First-principles data

Formula & Space group & Case & Theory & Remark & Result \\
\hline
CsPbBr3 & P4/mbm & -3% uniaxial strain along [001] & B3LYP & - & calculated electronic band gap 3.17 eV \\
Ce3GaN & Pm-3m & - & DFT (PBEsol) & - & mean atomic volume 21.6 Å3/atom \\
hexagonal Nb3WS6 & P6322 & - & DFT (r2SCAN) & - & magnetic moment per atom 0.00 μ_B/atom \\
La3Ir0.125Ta0.875O7 & Cmcm & random-alloy phase & DFT (r2SCAN) & The cell didn't keep the structure that is given, since the atoms of one kind of site moved 0.14 Å together, so its values are those of a distorted form & alloy mixing energy E_mix 0.6 meV atom⁻¹; alloy interaction parameter 0.064 eV per shared site; volumetric mass density 7.16 g/cm³; relative volume of mixing ΔV_mix/V_Vegard 0.4 % \\
Zr4Ti4SiGe3 & I4mm & - & DFT-LDA & - & average DOS within approximately ±0.4 eV of the Fermi level 0.821 states/eV per atom \\
monoclinic InZrSbO6 & P21/c & - & r2SCAN+rVV10 & - & magnetic moment per atom 0.00 μ_B/atom \\
trigonal Ga3AlN2P2 & P3m1 & - & PET-OMat-S (machine-learned potential) & - & bulk modulus K 105 GPa \\
trigonal Ce6TiSi2S14 & P3 & - & hybrid DFT (HSE06) & - & calculated electronic band gap 1.11 eV \\
CrPaTiO6 & P-31c & - & r2SCAN+U & - & valence-band effective DOS at 300 K 1.2e+20 cm^-3; ΔE to next VB (same spin) 0.16 eV; separation of the valence-band edges of the two spin channels 0.22 eV \\
ScVTe2O8 & P21/c & Te on V's site & r2SCAN+rVV10 with HSE06 band edges & - & double acceptor level (-/2-) above Ev 2.87 eV; double acceptor level (-/2-) below Ec 1.12 eV \\
β-Zn2P2O7 & C2/m & S on O's site, site 8j at 0.22 0.15 0.22 & r2SCAN with HSE06 band edges & - & transition level (2+/0) above Ev 1.42 eV; transition level (2+/0) below Ec 4.51 eV; transition level (0/2-) above Ev 4.95 eV; transition level (0/2-) below Ec 0.98 eV \\
RbLaS2 & R-3m & at 600 K & r2SCAN+rVV10 & - & percentage ratio of third-order to harmonic forces under classical thermal sampling 29; % of heat-carrying phonon scattering from 4ph processes 16; percent of lattice heat conduction due to interband phonon tunneling 7 \\